DFT results

According to r²SCAN with HSE06 band edges, magnesium substituting for gallium in beta-sodium gallate (at the defect's most favorable μ limit) (remark: further charges may be stable) has a defect formation energy of the +2 charge state for EF at the valence band edge of 1.47 eV, a defect formation energy of the +1 charge state for EF at the valence band edge of 1.68 eV and a defect formation energy of the -1 charge state for EF at the valence band edge of 3.33 eV.